DFT results

formula  symmetry  functional  volume of the unit cell (Z = 4) [Å³]
CrFe7  #225  r²SCAN  389.1